Compound	Symmetry	Functional	Remark	Result
EuCo6Sn6	P6/mmm	PBE+U	-	conventional cell volume 219.6 Å³; number of formula units Z 1
Y3InN4	I4/mmm	MACE-MPA-0 (machine-learned potential)	-	conventional cell volume (16 atoms) 230.0 Å³
cubic Laves phase YRh2	-	r2SCAN+SOC	-	conventional cell volume 421.8 Å³; number of formula units Z 8
cubic double perovskite Cs2AgInBr6	-	r²SCAN	-	conventional cell volume (40 atoms) 1355 Å³
SnSi2HfO8	Pmmm	GGA-PBEsol	-	conventional cell volume 121.2 Å³; number of atoms in the cell 12
TlCdO2Cl	R-3m	rev-vdW-DF2	-	conventional cell volume (hexagonal axes) 557.1 Å³; number of atoms in the cell 30
TiNb	Fd-3m	rev-vdW-DF2	-	conventional cell volume (16 atoms) 277.7 Å³; volume per atom 17.36 Å³
Ga2S3	I41md	r²SCAN	-	conventional cell volume 488.9 Å³; number of formula units Z 4; volume per atom 24.45 Å³
Rb2BeO2	I4/mmm	BEEF-vdW	-	conventional cell volume 223.9 Å³; number of formula units Z 2
Zn3GaAlO6	R3m	GGA-PBEsol	-	conventional cell volume (hexagonal axes, 33 atoms) 358.6 Å³
CdHg2Zn5S8	Pm	Stillinger-Weber (force field)	-	conventional cell volume 346.9 Å³; number of formula units Z 1
MgPtO2(OH)2	P42/m	r²SCAN	-	conventional cell volume (Z = 4) 333.1 Å³
Cs2HgCl4	P21212	r2SCAN+rVV10	-	conventional cell volume 500.4 Å³; number of atoms in the cell 14
YZr2Pt3	P4/mmm	vdW-DF2	-	conventional cell volume 127.8 Å³; number of atoms in the cell 6
Al4SnSiO10	Amm2	rigid-ion Morse (force field)	doubtful: it relaxed to a cell whose proportions differ from the given one's by over 8%	conventional cell volume 322.1 Å³; number of formula units Z 2
MnRhO4	Cmmm	r2SCAN+U	-	conventional cell volume 118.6 Å³; number of formula units Z 2; volume per atom 9.880 Å³
ReIr3	P63/mmc	MACE-MPA-0 (machine-learned potential)	-	conventional cell volume 115.0 Å³; number of formula units Z 2
Fe3PbSn2	P6/mmm	HSE	not the ground state; doubtful	conventional cell volume (Z = 1) 119.3 Å³
Cd3HgZn2S6	Cm	PET-OMAD-S (machine-learned potential)	-	conventional cell volume 549.0 Å³; number of atoms in the cell 24
Cu2SiO3(SeO3)	C2	r2SCAN+rVV10	-	conventional cell volume 476.8 Å³; number of formula units Z 4
CuFeSe2	P-42m	r2SCAN0	-	conventional cell volume 181.4 Å³; number of atoms in the cell 8
CdZn4Te5	R-3m	GGA-PBEsol	-	conventional cell volume (hexagonal axes) 705.4 Å³; number of formula units Z 3
WNbAl10	P312	r2SCAN+rVV10	-	conventional cell volume 185.3 Å³; number of atoms in the cell 12; volume per atom 15.44 Å³
AgOF	P-1	r²SCAN	-	conventional cell volume (Z = 2) 89.70 Å³